{"formula": "Na₃CrV₂Se₆", "sg": "C2/m", "xc": "r2SCAN shifted to the HSE06 gap", "refractive index at long wavelengths": 3.05, "electronic permittivity": 9.28, "refractive index at 589 nm": 2.65, "birefringence at long wavelengths": 0.792, "birefringence at 589 nm": 0.178, "onset of direct absorption at 1 per μm [eV]": 1.18}
{"formula": "CsRb₃Au₂P₂", "sg": "Pm", "xc": "r2SCAN+rVV10 shifted to the HSE06 gap", "refractive index at long wavelengths": 2.56, "electronic permittivity": 6.57, "refractive index at 589 nm": 3.14, "birefringence at long wavelengths": 0.500, "birefringence at 589 nm": 0.981, "onset of direct absorption at 1 per μm [eV]": 1.74}
{"formula": "CsLi₂Cd₂F₇", "sg": "Imm2", "xc": "r2SCAN shifted to the HSE06 gap", "refractive index at long wavelengths": 1.51, "electronic permittivity": 2.29, "refractive index at 589 nm": 1.52, "birefringence at long wavelengths": 0.001, "birefringence at 589 nm": 0.001, "Abbe number": 75}
{"formula": "Tl₃La₂CeSe₆", "sg": "C2/m", "xc": "r2SCAN+rVV10 shifted to the HSE06 gap", "refractive index at long wavelengths": 2.45, "electronic permittivity": 5.99, "refractive index at 589 nm": 2.57, "birefringence at long wavelengths": 0.005, "birefringence at 589 nm": 0.002, "onset of direct absorption at 1 per μm [eV]": 3.99}
{"formula": "ZnIn₂Te₂S₂", "sg": "P1", "xc": "r2SCAN+rVV10 shifted to the HSE06 gap", "refractive index at long wavelengths": 2.69, "electronic permittivity": 7.26, "refractive index at 589 nm": 3.06, "birefringence at long wavelengths": 0.140, "birefringence at 589 nm": 0.205, "onset of direct absorption at 1 per μm [eV]": 1.90}
{"formula": "PbIn₂PaBr₈", "sg": "P2/m", "xc": "r2SCAN+rVV10 shifted to the HSE06 gap", "refractive index at long wavelengths": 1.97, "electronic permittivity": 3.87, "refractive index at 589 nm": 2.03, "birefringence at long wavelengths": 0.125, "birefringence at 589 nm": 0.144, "Abbe number": 20}
{"formula": "CsNa₅Se₃", "sg": "Cmcm", "xc": "r2SCAN+rVV10 shifted to the HSE06 gap", "refractive index at long wavelengths": 1.98, "electronic permittivity": 3.90, "refractive index at 589 nm": 2.08, "birefringence at long wavelengths": 0.028, "birefringence at 589 nm": 0.036, "Abbe number": 11}
{"formula": "double perovskite Ba₂ScTaO₆", "xc": "r2SCAN shifted to the HSE06 gap", "refractive index at long wavelengths": 2.06, "electronic permittivity": 4.25, "refractive index at 589 nm": 2.11, "Abbe number": 34, "onset of direct absorption at 1 per μm [eV]": 4.90, "computed onset above band gap [eV]": 0.23}
{"formula": "KCdScBr₆", "sg": "P3̄1c", "xc": "r2SCAN+rVV10 shifted to the HSE06 gap", "refractive index at long wavelengths": 1.84, "electronic permittivity": 3.40, "refractive index at 589 nm": 1.90, "birefringence at long wavelengths": 0.029, "birefringence at 589 nm": 0.036, "Abbe number": 23}
{"formula": "RbTl₂LaCl₆", "sg": "R3", "xc": "r2SCAN+rVV10 shifted to the HSE06 gap", "refractive index at long wavelengths": 1.77, "electronic permittivity": 3.12, "refractive index at 589 nm": 1.80, "birefringence at long wavelengths": 0.023, "birefringence at 589 nm": 0.025, "Abbe number": 30}
{"formula": "Li₅MoO₅", "sg": "C2/m", "xc": "r2SCAN+U shifted to the HSE06 gap", "refractive index at long wavelengths": 2.05, "electronic permittivity": 4.19, "refractive index at 589 nm": 2.13, "birefringence at long wavelengths": 0.149, "birefringence at 589 nm": 0.214, "onset of direct absorption at 1 per μm [eV]": 1.95}
{"formula": "FrAlTe₂", "sg": "C2/c", "xc": "r2SCAN+rVV10 shifted to the HSE06 gap", "refractive index at long wavelengths": 2.24, "electronic permittivity": 5.04, "refractive index at 589 nm": 2.38, "birefringence at long wavelengths": 0.127, "birefringence at 589 nm": 0.147, "Abbe number": 12}
{"formula": "LaAgMgFeO₆", "sg": "Pc", "xc": "r2SCAN+U shifted to the HSE06 gap", "refractive index at long wavelengths": 2.88, "electronic permittivity": 8.28, "refractive index at 589 nm": 3.84, "birefringence at long wavelengths": 0.555, "birefringence at 589 nm": 1.343, "onset of direct absorption at 1 per μm [eV]": 1.42}